DFT results

Calculations on Rh6Zn5In (Immm) with r2SCAN (remark: metallic, and in good metals electrons carry most of the heat) yield a Pugh's ratio B/G of 2.30, a longitudinal wave speed cL of 5.33 km s⁻¹, a transverse wave speed cT of 2.79 km s⁻¹, an average speed of sound of 3.13 km s⁻¹, a T_Debye of 388 K and a minimum lattice thermal conductivity of 1.1 W/m-K.
With r2SCAN, we obtain for Mg2Sc3Y (No. 123) (remark: metallic, and in good metals electrons carry most of the heat) a Pugh's ratio B/G of 1.77, a longitudinal wave speed cL of 5.36 km s⁻¹, a transverse wave speed cT of 3.04 km s⁻¹, an average speed of sound of 3.38 km s⁻¹, a T_Debye of 343 K and a minimum lattice thermal conductivity of 0.74 W/m-K.
Calculations on Al2Pd9Sb (No. 123) with r2SCAN (remark: metallic, and in good metals electrons carry most of the heat) yield a Pugh's ratio B/G of 3.26, a longitudinal wave speed cL of 4.87 km s⁻¹, a transverse wave speed cT of 2.27 km s⁻¹, an average speed of sound of 2.56 km s⁻¹, a T_Debye of 309 K and a minimum lattice thermal conductivity of 0.86 W/m-K.
Calculations on GaCoSr2N (No. 123) with r2SCAN (remark: metallic, and in good metals electrons carry most of the heat) yield a Pugh's ratio B/G of 1.68, a longitudinal wave speed cL of 4.67 km s⁻¹, a transverse wave speed cT of 2.69 km s⁻¹, an average speed of sound of 2.98 km s⁻¹, a T_Debye of 319 K and a minimum lattice thermal conductivity of 0.72 W/m-K.
With r2SCAN, we obtain for GaMnCu2S4 (No. 121) (remark: metallic, and in good metals electrons carry most of the heat) a Pugh's ratio B/G of 3.20, a longitudinal wave speed cL of 5.13 km s⁻¹, a transverse wave speed cT of 2.41 km s⁻¹, an average speed of sound of 2.71 km s⁻¹, a T_Debye of 304 K and a minimum lattice thermal conductivity of 0.78 W/m-K.
With r2SCAN, we obtain for Mg2SbSe (No. 166) (remark: metallic, and in good metals electrons carry most of the heat) a Pugh's ratio B/G of 3.43, a longitudinal wave speed cL of 4.19 km s⁻¹, a transverse wave speed cT of 1.92 km s⁻¹, an average speed of sound of 2.17 km s⁻¹, a T_Debye of 227 K and a minimum lattice thermal conductivity of 0.56 W/m-K.
With r2SCAN, we obtain for Mo2CuAl5 (P4/mmm) (remark: metallic, and in good metals electrons carry most of the heat) a Pugh's ratio B/G of 1.42, a longitudinal wave speed cL of 7.40 km s⁻¹, a transverse wave speed cT of 4.46 km s⁻¹, an average speed of sound of 4.93 km s⁻¹, a T_Debye of 602 K and a minimum lattice thermal conductivity of 1.5 W/m-K.
Calculations on NiSn(PO4)2 (P21/m) with r²SCAN+U yield a Pugh's ratio B/G of 1.15, a longitudinal wave speed cL of 5.42 km s⁻¹, a transverse wave speed cT of 3.44 km s⁻¹, an average speed of sound of 3.78 km s⁻¹, a T_Debye of 498 K and a minimum lattice thermal conductivity of 1.3 W/m-K.
With r²SCAN+rVV10, we obtain for C12H7BrN2O2S (No. 2) a Pugh's ratio B/G of 2.24, a longitudinal wave speed cL of 3.30 km s⁻¹, a transverse wave speed cT of 1.74 km s⁻¹, an average speed of sound of 1.95 km s⁻¹, a T_Debye of 259 K and a minimum lattice thermal conductivity of 0.75 W/m-K.
Calculations on TmPb2SbO6 (No. 148) with r2SCAN yield a Pugh's ratio B/G of 2.29, a longitudinal wave speed cL of 4.76 km s⁻¹, a transverse wave speed cT of 2.50 km s⁻¹, an average speed of sound of 2.80 km s⁻¹, a T_Debye of 345 K and a minimum lattice thermal conductivity of 0.93 W/m-K.
With r2SCAN, we obtain for ZrAu4Zn3 (R-3m) (remark: metallic, and in good metals electrons carry most of the heat) a Pugh's ratio B/G of 4.38, a longitudinal wave speed cL of 3.59 km s⁻¹, a transverse wave speed cT of 1.50 km s⁻¹, an average speed of sound of 1.70 km s⁻¹, a T_Debye of 197 K and a minimum lattice thermal conductivity of 0.56 W/m-K.
Calculations on SrP3 (No. 12) with r2SCAN yield a Pugh's ratio B/G of 2.00, a longitudinal wave speed cL of 5.03 km s⁻¹, a transverse wave speed cT of 2.76 km s⁻¹, an average speed of sound of 3.08 km s⁻¹, a T_Debye of 325 K and a minimum lattice thermal conductivity of 0.74 W/m-K.
Calculations on SnNiOS (No. 2) with r2SCAN yield a Pugh's ratio B/G of 1.47, a longitudinal wave speed cL of 3.56 km s⁻¹, a transverse wave speed cT of 2.13 km s⁻¹, an average speed of sound of 2.35 km s⁻¹, a T_Debye of 274 K and a minimum lattice thermal conductivity of 0.66 W/m-K.
Calculations on Cu2Ge3O8 (No. 12) with r2SCAN yield a Pugh's ratio B/G of 2.08, a longitudinal wave speed cL of 6.77 km s⁻¹, a transverse wave speed cT of 3.66 km s⁻¹, an average speed of sound of 4.09 km s⁻¹, a T_Debye of 559 K and a minimum lattice thermal conductivity of 1.7 W/m-K.
With r2SCAN, we obtain for NdGeBO5 (No. 14) a Pugh's ratio B/G of 2.03, a longitudinal wave speed cL of 6.54 km s⁻¹, a transverse wave speed cT of 3.57 km s⁻¹, an average speed of sound of 3.98 km s⁻¹, a T_Debye of 519 K and a minimum lattice thermal conductivity of 1.5 W/m-K.
Calculations on InSrBa4 (No. 123) with r2SCAN (remark: metallic, and in good metals electrons carry most of the heat) yield a Pugh's ratio B/G of 1.52, a longitudinal wave speed cL of 2.46 km s⁻¹, a transverse wave speed cT of 1.46 km s⁻¹, an average speed of sound of 1.61 km s⁻¹, a T_Debye of 125 K and a minimum lattice thermal conductivity of 0.20 W/m-K.